First-principles data

ordered In$_{0.875}$Ga$_{0.125}$Se (Cm, no. 8) by r2SCAN+D3(BJ)-ATM -> unit cell volume 931.5 Å³, number of atoms in the cell 32, volume per atom 29.11 Å³
Sn$_{3}$Pb$_{3}$S$_{2}$Te$_{4}$ (Pm, no. 6) by hybrid DFT (HSE06) -> conventional cell volume (12 atoms) 374.2 Å³
BaSrZr$_{2}$O$_{6}$ (Amm2, no. 38) by rigid-ion Morse (force field) (remark: doubtful) -> volume of the conventional unit cell 291.6 Å³, number of formula units Z 2, volume per atom 14.58 Å³
MnSnN$_{2}$ (C2/m, no. 12) by MACE-MPA-0 (machine-learned potential) -> volume of the unit cell 96.10 Å³, number of formula units Z 2
BaSnTe (P$\bar{6}$m2, no. 187) by DFT (r2SCAN) -> unit-cell volume 109.9 Å³, number of formula units Z 1, volume per atom 36.64 Å³
Ni3Bi2PtO8 (P-1) by PBE+U -> cell volume 181.3 Å³, number of atoms in the cell 14
SrCaBi (I4/mmm, no. 139) by DFT (r2SCAN) -> cell volume V 433.8 Å³, number of atoms in the cell 12
In$_{11}$CrMo$_{12}$O$_{48}$ (Cmmm, no. 65) by r2SCAN+U -> cell volume V 1716 Å³, number of atoms in the cell 144
Hf5ZrCo2 (Cm) by DFT (r2SCAN) -> cell volume 307.3 Å³, number of formula units Z 2, volume per atom 19.20 Å³
Sr2Te3Se3 (Cm) by PET-OMat-S (machine-learned potential) -> cell volume 472.9 Å³, number of formula units Z 2, volume per atom 29.56 Å³
Na$_{2}$Pt$_{3}$Ge (R$\bar{3}$m, no. 166) by DFT (r2SCAN) -> cell volume (hexagonal axes) 310.5 Å³, number of atoms in the cell 18
Ba$_{4}$Au$_{3}$Ge$_{5}$ (P$\bar{6}$m2, no. 187) by DFT (r2SCAN) -> unit cell volume 339.7 Å³, number of formula units Z 1, volume per atom 28.31 Å³